WSeTe (space group R3m) was studied in SevenNet-0+D3(BJ) (machine-learned potential), where its conventional cell volume (hexagonal axes) equals 202.4 Å³ and its number of atoms in the cell equals 9.
Within DFT-r2SCAN, CuNiSr$_2$ (space group P6$_3$/mmc) is found to have a volume of the conventional unit cell (Z = 2) of 239.8 Å³.
SnTaTi$_2$ (space group P4$_2$/mmc) was studied in PET-OMat-S (machine-learned potential), where its volume of the unit cell equals 146.7 Å³ and its number of atoms in the cell equals 8.
Within DFT-PBEsol, Bi$_3$Sc$_5$SbTe (space group Cm) is found to have a unit cell volume of 508.9 Å³ and a number of formula units Z of 2.
NaYPb (space group P63/mmc) was studied in DFT-r2SCAN, where its cell volume V equals 165.7 Å³ and its number of atoms in the cell equals 6.
NaCl-type cadmium selenide was studied in PET-OMAD-S (machine-learned potential), where its conventional cell volume (8 atoms) equals 178.5 Å³ and its volume per atom equals 22.31 Å³.
B1 cesium fluoride was studied in DFT-r2SCAN, where its unit cell volume (Z = 4) equals 217.1 Å³ and its volume per atom equals 27.14 Å³.
PbRh (space group P6$_3$/mmc) was studied in DFT-PBE, where its unit cell volume (4 atoms) equals 85.02 Å³.
Within DFT-PBEsol, Y$_3$O (space group P6$_3$22) is found to have a cell volume V (8 atoms) of 178.8 Å³.
Within DFT-PBEsol, gadolinium aluminum garnet (Gd$_3$Al$_5$O$_{12}$) is found to have a unit cell volume of 1764 Å³ and a number of atoms in the cell of 160.
Mo$_2$SeS$_3$ (space group P2$_1$/m) was studied in r2SCAN+rVV10, where its unit cell volume (12 atoms) equals 225.1 Å³ and its volume per atom equals 18.76 Å³.
Within DFT-PBEsol, GaYN$_2$ (space group R$\bar{3}$m) is found to have a unit-cell volume (hexagonal axes, 12 atoms) of 141.7 Å³ and a volume per atom of 11.80 Å³.
Within DFT-r2SCAN, Pd$_3$Ru$_3$V$_2$ (space group Pmmm) is found to have a volume of the conventional unit cell (8 atoms) of 110.2 Å³.
Co$_{11}$Eu$_3$C$_4$ (space group P6/mmm) was studied in PBE+U, where its unit cell volume equals 216.5 Å³ and its number of atoms in the cell equals 18.
Within DFT-r2SCAN, CoS (space group Cccm) is found to have a cell volume V (Z = 4) of 130.4 Å³.
SrGaGeH (space group P3m1) was studied in SevenNet-0+D3(BJ) (machine-learned potential), where its cell volume (4 atoms) equals 74.62 Å³ and its volume per atom equals 18.66 Å³.
InGa2N3 (space group P3m1) was studied in PET-OMAD-S (machine-learned potential), where its volume of the conventional unit cell (Z = 1) equals 76.37 Å³.
Within DFT-r2SCAN, A7 P (space group R-3m) is found to have a unit-cell volume (hexagonal axes, 6 atoms) of 96.77 Å³.
GaLaAlCa (space group F$\bar{4}$3m) was studied in PBEsol+D3, where its unit-cell volume equals 394.1 Å³ and its number of atoms in the cell equals 16.
Within optB88-vdW, Mg$_9$Co$_2$K (space group P6/mmm) is found to have a unit-cell volume of 283.0 Å³ and a number of formula units Z of 1.
Sr3Ru8Sb8 (space group P4/mmm) was studied in DFT-r2SCAN, where its conventional cell volume equals 450.5 Å³ and its number of formula units Z equals 1.
Within r2SCAN+D3, Sn$_2$BaS$_5$ (space group Pccn) is found to have a unit cell volume of 810.6 Å³, a number of formula units Z of 4 and a volume per atom of 25.33 Å³.
WMoRhCu (space group Pmmm) was studied in GAM, where its unit-cell volume equals 57.83 Å³, its number of atoms in the cell equals 4 and its volume per atom equals 14.46 Å³.
NiFeAs (space group P4/nmm) was studied in DFT-r2SCAN, where its unit cell volume equals 77.40 Å³, its number of atoms in the cell equals 6 and its volume per atom equals 12.90 Å³.